[r²SCAN+rVV10] In4AgSbSe8 (No. 160): single-crystal elastic constant C11 = 85.9 GPa, single-crystal elastic constant C12 = 49.6 GPa, single-crystal elastic constant C13 = 45.6 GPa, single-crystal elastic constant C33 = 82.1 GPa, single-crystal elastic constant C44 = 11.7 GPa, single-crystal elastic constant C14 = 8.5 GPa
[r2SCAN meta-GGA] WNb2Ta2Ti4 (No. 2): single-crystal elastic constant C11 = 218 GPa, single-crystal elastic constant C12 = 120 GPa, single-crystal elastic constant C13 = 131 GPa, single-crystal elastic constant C22 = 224 GPa, single-crystal elastic constant C23 = 124 GPa, single-crystal elastic constant C33 = 218 GPa
[r2SCAN meta-GGA] Zn5PdSr6 (No. 65): single-crystal elastic constant C44 = 19.3 GPa, single-crystal elastic constant C55 = 18.9 GPa, single-crystal elastic constant C66 = 14.1 GPa
[r2SCAN meta-GGA] GaAuSr2 (No. 11): single-crystal elastic constant C46 = 0.0 GPa
[r2SCAN meta-GGA] Y5LaS6 (No. 12): single-crystal elastic constant C11 = 155 GPa, single-crystal elastic constant C12 = 54.9 GPa, single-crystal elastic constant C13 = 79.9 GPa, single-crystal elastic constant C22 = 156 GPa, single-crystal elastic constant C23 = 80.2 GPa, single-crystal elastic constant C33 = 129 GPa
[r2SCAN meta-GGA] Ir6ScY5 (No. 65): single-crystal elastic constant C44 = 61.4 GPa, single-crystal elastic constant C55 = 61.6 GPa, single-crystal elastic constant C66 = 48.3 GPa
[r2SCAN meta-GGA] Ti3La4O12 (No. 148): single-crystal elastic constant C11 = 306 GPa, single-crystal elastic constant C12 = 119 GPa, single-crystal elastic constant C13 = 98.2 GPa, single-crystal elastic constant C33 = 249 GPa, single-crystal elastic constant C44 = 65.3 GPa, single-crystal elastic constant C14 = 19.0 GPa
[r²SCAN+rVV10] C5H4Br2CuN (No. 14): single-crystal elastic constant C11 = 33.6 GPa, single-crystal elastic constant C12 = 12.0 GPa, single-crystal elastic constant C13 = 7.9 GPa, single-crystal elastic constant C22 = 26.7 GPa, single-crystal elastic constant C23 = 9.4 GPa, single-crystal elastic constant C33 = 25.6 GPa
[r2SCAN meta-GGA] VNiPd (Imm2): single-crystal elastic constant C44 = 125 GPa, single-crystal elastic constant C55 = 64.5 GPa, single-crystal elastic constant C66 = 130 GPa
[r²SCAN+U and HSE06] Fe2Mg3O7 (No. 36): single-crystal elastic constant C11 = 287 GPa, single-crystal elastic constant C12 = 93.7 GPa, single-crystal elastic constant C13 = 116 GPa, single-crystal elastic constant C22 = 280 GPa, single-crystal elastic constant C23 = 88.8 GPa, single-crystal elastic constant C33 = 279 GPa
[r²SCAN+U] CoV2O10P2 (No. 14): single-crystal elastic constant C46 = 3.3 GPa
[r²SCAN+rVV10] C6H9ClN2O6S (No. 4): single-crystal elastic constant C11 = 34.1 GPa, single-crystal elastic constant C12 = 15.0 GPa, single-crystal elastic constant C13 = 13.4 GPa, single-crystal elastic constant C22 = 40.2 GPa, single-crystal elastic constant C23 = 16.6 GPa, single-crystal elastic constant C33 = 40.6 GPa
[r2SCAN meta-GGA] Al2GaPt4Y (No. 166): single-crystal elastic constant C11 = 268 GPa, single-crystal elastic constant C12 = 130 GPa, single-crystal elastic constant C13 = 107 GPa, single-crystal elastic constant C33 = 165 GPa, single-crystal elastic constant C44 = 68.3 GPa, single-crystal elastic constant C14 = 1.9 GPa
[r2SCAN meta-GGA] SnB2O3F2 (No. 157): single-crystal elastic constant C11 = 244 GPa, single-crystal elastic constant C12 = 64.2 GPa, single-crystal elastic constant C13 = 17.6 GPa, single-crystal elastic constant C33 = 53.9 GPa, single-crystal elastic constant C44 = 31.8 GPa, single-crystal elastic constant C15 = 6.2 GPa
[r2SCAN meta-GGA] LaAcO4 (No. 8): single-crystal elastic constant C46 = 8.8 GPa
[r2SCAN meta-GGA] IrMgLiO4 (No. 74): single-crystal elastic constant C44 = 73.3 GPa, single-crystal elastic constant C55 = 61.8 GPa, single-crystal elastic constant C66 = 46.1 GPa